MgRu₂O₆ in P-31m by r2SCAN => vibrational entropy (50 K) 8.1 J/(mol K), vibrational entropy (100 K) 33.3 J/(mol K), vibrational entropy (200 K) 98.1 J/(mol K), vibrational entropy (298 K) 157.5 J/(mol K), vibrational entropy (600 K) 290.7 J/(mol K), vibrational entropy (1000 K) 399.6 J/(mol K)
Zr₃Ni₂Zn₉ in Immm by r2SCAN => energy above hull 30 meV/atom, cohesive energy 3.14 eV/atom, states at Fermi level 0.54 per eV per atom, unenhanced Sommerfeld coefficient 17.9 mJ/(mol K²), density 7.66 g/cm³
ordered Zr₀.₅Ti₀.₅Si in Pmn2₁ by PBEsol+DMFT => electronic heat capacity coefficient γ 1.408 mJ/(mol K²)
Zr₂Pd₉In in P4/mmm by r2SCAN => energy above hull 0.0 meV/atom, cohesive energy 4.98 eV/atom, states at Fermi level 0.21 per eV per atom, unenhanced Sommerfeld coefficient 5.8 mJ/(mol K²), density 10.86 g/cm³
SrZn₄Si₃ in P4/mmm by r2SCAN => energy above hull 61 meV/atom, cohesive energy 2.90 eV/atom, states at Fermi level 0.24 per eV per atom, unenhanced Sommerfeld coefficient 4.56 mJ/(mol K²), density 4.98 g/cm³
MgZr₃Co₂ in P4/mmm by PBEsol+DMFT => electronic heat capacity coefficient γ 20.688 mJ/(mol K²)
CoCu3 in Cmmm by PBEsol+DMFT => electronic heat capacity coefficient γ 30.840 mJ/(mol K²)
Ti4NiAl7 in Immm, (001) surface, 12.0 Å film by PBEsol+DMFT => electronic heat capacity coefficient γ 30.86 mJ/(mol K²)